r²SCAN + spin-orbit coupling run on SrLu2O4 [Pnma, orthorhombic], valence-band holes finished: thermoelectric power (TEP) at 600 K with doping of 1e+18 per cubic centimetre = 753 μV K⁻¹, thermoelectric power (TEP) at 600 K with doping of 1e+19 per cubic centimetre = 555 μV K⁻¹, thermoelectric power (TEP) at 600 K with doping of 1e+20 per cubic centimetre = 358 μV K⁻¹, thermoelectric power (TEP) at 600 K with doping of 1e+21 per cubic centimetre = 173 μV K⁻¹
HSE06 hybrid DFT run on orthorhombic Al2Mo3O12, valence-band holes finished: thermoelectric power (TEP) at 600 K with doping of 1e+18 per cubic centimetre = 764 μV K⁻¹, thermoelectric power (TEP) at 600 K with doping of 1e+19 per cubic centimetre = 565 μV K⁻¹, thermoelectric power (TEP) at 600 K with doping of 1e+20 per cubic centimetre = 368 μV K⁻¹, thermoelectric power (TEP) at 600 K with doping of 1e+21 per cubic centimetre = 179 μV K⁻¹
r²SCAN + spin-orbit coupling run on Ba2Ca2P2S [I4/mmm, tetragonal], electron transport (remark: The undoped crystal's own electrons and holes change the coefficient by 10 μV/K or more up to 10¹⁸ per cm³ at 900 K, and the second set's often at heavier doping and lower temperature too. Those values hang on the gap, and on giving electrons and holes the same relaxation time. r2SCAN usually makes a gap too narrow. HSE06 gives these bands a gap of 1.13 eV) finished: thermoelectric power (TEP) at 600 K with doping of 1e+18 per cubic centimetre = -485 μV K⁻¹, thermoelectric power (TEP) at 600 K with doping of 1e+19 per cubic centimetre = -292 μV K⁻¹, thermoelectric power (TEP) at 600 K with doping of 1e+20 per cubic centimetre = -126 μV K⁻¹
r²SCAN + spin-orbit coupling run on Li2Ti6O13 [C2/m], electrons (remark: The electrons are so heavy that they may hop rather than move in bands, which the calculation assumes) finished: thermoelectric power (TEP) at 600 K with doping of 1e+18 per cubic centimetre = -835 μV K⁻¹, thermoelectric power (TEP) at 600 K with doping of 1e+19 per cubic centimetre = -637 μV K⁻¹, thermoelectric power (TEP) at 600 K with doping of 1e+20 per cubic centimetre = -438 μV K⁻¹, thermoelectric power (TEP) at 600 K with doping of 1e+21 per cubic centimetre = -239 μV K⁻¹
HSE06 + spin-orbit coupling run on Li2BeSiO4 [Pc], electrons finished: thermoelectric power (TEP) at 600 K with doping of 1e+18 per cubic centimetre = -509 μV K⁻¹, thermoelectric power (TEP) at 600 K with doping of 1e+19 per cubic centimetre = -313 μV K⁻¹, thermoelectric power (TEP) at 600 K with doping of 1e+20 per cubic centimetre = -136 μV K⁻¹
r²SCAN + spin-orbit coupling run on Hf3GeO8 [I-42m, tetragonal], electron transport finished: thermoelectric power (TEP) at 600 K with doping of 1e+18 per cubic centimetre = -774 μV K⁻¹, thermoelectric power (TEP) at 600 K with doping of 1e+19 per cubic centimetre = -576 μV K⁻¹, thermoelectric power (TEP) at 600 K with doping of 1e+20 per cubic centimetre = -379 μV K⁻¹, thermoelectric power (TEP) at 600 K with doping of 1e+21 per cubic centimetre = -192 μV K⁻¹
r²SCAN + spin-orbit coupling run on pyrite-type PtP2, electron transport (remark: The undoped crystal's own electrons and holes change the coefficient by 10 μV/K or more up to 10¹⁸ per cm³ at 900 K, and the second set's often at heavier doping and lower temperature too. Those values hang on the gap, and on giving electrons and holes the same relaxation time. r2SCAN usually makes a gap too narrow. HSE06 gives these bands a gap of 1.69 eV) finished: thermoelectric power (TEP) at 600 K with doping of 1e+18 per cubic centimetre = -692 μV K⁻¹, thermoelectric power (TEP) at 600 K with doping of 1e+19 per cubic centimetre = -496 μV K⁻¹, thermoelectric power (TEP) at 600 K with doping of 1e+20 per cubic centimetre = -312 μV K⁻¹, thermoelectric power (TEP) at 600 K with doping of 1e+21 per cubic centimetre = -170 μV K⁻¹
r²SCAN + spin-orbit coupling run on Y3ScO6 [Cmc2_1, orthorhombic], valence-band holes finished: thermoelectric power (TEP) at 600 K with doping of 1e+18 per cubic centimetre = 743 μV K⁻¹, thermoelectric power (TEP) at 600 K with doping of 1e+19 per cubic centimetre = 544 μV K⁻¹, thermoelectric power (TEP) at 600 K with doping of 1e+20 per cubic centimetre = 346 μV K⁻¹, thermoelectric power (TEP) at 600 K with doping of 1e+21 per cubic centimetre = 155 μV K⁻¹
HSE06 + spin-orbit coupling run on KLuS2 [R-3m], electrons finished: thermoelectric power (TEP) at 600 K with doping of 1e+18 per cubic centimetre = -621 μV K⁻¹, thermoelectric power (TEP) at 600 K with doping of 1e+19 per cubic centimetre = -423 μV K⁻¹, thermoelectric power (TEP) at 600 K with doping of 1e+20 per cubic centimetre = -231 μV K⁻¹, thermoelectric power (TEP) at 600 K with doping of 1e+21 per cubic centimetre = -81 μV K⁻¹
r²SCAN + spin-orbit coupling run on ordered ZnSn0.5Ge0.5N2 [I-4, tetragonal], valence-band holes (remark: The undoped crystal's own electrons and holes change the coefficient by 10 μV/K or more up to 10¹⁸ per cm³ at 900 K, and the second set's often at heavier doping and lower temperature too. Those values hang on the gap, and on giving electrons and holes the same relaxation time. r2SCAN usually makes a gap too narrow. HSE06 gives these bands a gap of 2.03 eV) finished: thermoelectric power (TEP) at 600 K with doping of 1e+18 per cubic centimetre = 750 μV K⁻¹, thermoelectric power (TEP) at 600 K with doping of 1e+19 per cubic centimetre = 552 μV K⁻¹, thermoelectric power (TEP) at 600 K with doping of 1e+20 per cubic centimetre = 354 μV K⁻¹, thermoelectric power (TEP) at 600 K with doping of 1e+21 per cubic centimetre = 168 μV K⁻¹
HSE06 + spin-orbit coupling run on PdSb2S4 [P2_1/c, monoclinic], electron transport finished: thermoelectric power (TEP) at 600 K with doping of 1e+18 per cubic centimetre = -714 μV K⁻¹, thermoelectric power (TEP) at 600 K with doping of 1e+19 per cubic centimetre = -516 μV K⁻¹, thermoelectric power (TEP) at 600 K with doping of 1e+20 per cubic centimetre = -320 μV K⁻¹, thermoelectric power (TEP) at 600 K with doping of 1e+21 per cubic centimetre = -136 μV K⁻¹
HSE06 + spin-orbit coupling run on BiVO4 [Pbcn], holes finished: thermoelectric power (TEP) at 600 K with doping of 1e+18 per cubic centimetre = 737 μV K⁻¹, thermoelectric power (TEP) at 600 K with doping of 1e+19 per cubic centimetre = 538 μV K⁻¹, thermoelectric power (TEP) at 600 K with doping of 1e+20 per cubic centimetre = 342 μV K⁻¹, thermoelectric power (TEP) at 600 K with doping of 1e+21 per cubic centimetre = 156 μV K⁻¹
HSE06 + spin-orbit coupling run on ordered Hg0.5Cd0.25Zn0.25S [I-42m, tetragonal], valence-band holes finished: thermoelectric power (TEP) at 600 K with doping of 1e+18 per cubic centimetre = 656 μV K⁻¹, thermoelectric power (TEP) at 600 K with doping of 1e+19 per cubic centimetre = 458 μV K⁻¹, thermoelectric power (TEP) at 600 K with doping of 1e+20 per cubic centimetre = 268 μV K⁻¹, thermoelectric power (TEP) at 600 K with doping of 1e+21 per cubic centimetre = 113 μV K⁻¹
HSE06 + spin-orbit coupling run on Ag2SiF6 [C2/m, monoclinic], valence-band holes (remark: The holes are so heavy that they may hop rather than move in bands, which the calculation assumes) finished: thermoelectric power (TEP) at 600 K with doping of 1e+18 per cubic centimetre = 904 μV K⁻¹, thermoelectric power (TEP) at 600 K with doping of 1e+19 per cubic centimetre = 705 μV K⁻¹, thermoelectric power (TEP) at 600 K with doping of 1e+20 per cubic centimetre = 507 μV K⁻¹, thermoelectric power (TEP) at 600 K with doping of 1e+21 per cubic centimetre = 310 μV K⁻¹
r²SCAN + spin-orbit coupling run on Ca4PNSe [Cmcm, orthorhombic], valence-band holes finished: thermoelectric power (TEP) at 600 K with doping of 1e+18 per cubic centimetre = 581 μV K⁻¹, thermoelectric power (TEP) at 600 K with doping of 1e+19 per cubic centimetre = 384 μV K⁻¹, thermoelectric power (TEP) at 600 K with doping of 1e+20 per cubic centimetre = 200 μV K⁻¹, thermoelectric power (TEP) at 600 K with doping of 1e+21 per cubic centimetre = 76 μV K⁻¹
r²SCAN + spin-orbit coupling run on La3ReO8 [Cmcm], electrons finished: thermoelectric power (TEP) at 600 K with doping of 1e+18 per cubic centimetre = -732 μV K⁻¹, thermoelectric power (TEP) at 600 K with doping of 1e+19 per cubic centimetre = -534 μV K⁻¹, thermoelectric power (TEP) at 600 K with doping of 1e+20 per cubic centimetre = -335 μV K⁻¹, thermoelectric power (TEP) at 600 K with doping of 1e+21 per cubic centimetre = -139 μV K⁻¹